* La₂Mo₂O₉ (lanthanum dimolybdate) [P1̄]: r2SCAN+U cell volume 350.5 Å³, number of formula units Z 2
* Rb₅CuSb₂ [R3̄m]: DFT-r2SCAN cell volume (hexagonal axes, Z = 3) 961.9 Å³
* TiNbAl₄ [Amm2]: DFT-r2SCAN cell volume 189.9 Å³, number of formula units Z 2
* Ba5SSe4 [Immm]: OFR2 cell volume 689.2 Å³, number of atoms in the cell 20, volume per atom 34.46 Å³
* MgRuCl₆ [P3̄1m]: r2SCAN+rVV10 cell volume (Z = 1) 194.2 Å³
* TaW₇ [P4/mmm]: DFT-r2SCAN cell volume (Z = 1) 129.0 Å³
* BeO (beryllium monoxide) [P4₂/mnm]: r2SCAN-L cell volume (Z = 4) 57.29 Å³
* SrMgZn4 [P6/mmm]: DFT-HSE06 cell volume 128.5 Å³, number of formula units Z 1
* La2BiSn3O6Br3 [Cm]: DFT-PBEsol cell volume (Z = 2) 572.8 Å³, volume per atom 19.09 Å³
* SrNiF₆ [R3̄m]: DFT-PBE cell volume (hexagonal axes) 309.4 Å³, number of formula units Z 3
* Sc₃AlN₄ [Pmmm]: DFT-PBEsol cell volume 84.10 Å³, number of formula units Z 1
* B₂NP [P3m1]: DFT-PBE cell volume 35.48 Å³, number of atoms in the cell 4, volume per atom 8.869 Å³
* ErPdBi [F4̄3m]: r2SCAN+D3 cell volume (Z = 4) 287.0 Å³, volume per atom 23.92 Å³
* HfZrGa [Ima2]: DFT (LDA) cell volume 226.8 Å³, number of formula units Z 4
* Ca3RhZn [Pmmn]: DFT-r2SCAN cell volume 264.9 Å³, number of formula units Z 2
* Cu₃PTe₄ [Pmn2₁]: r2SCAN+rVV10 cell volume (16 atoms) 401.9 Å³, volume per atom 25.12 Å³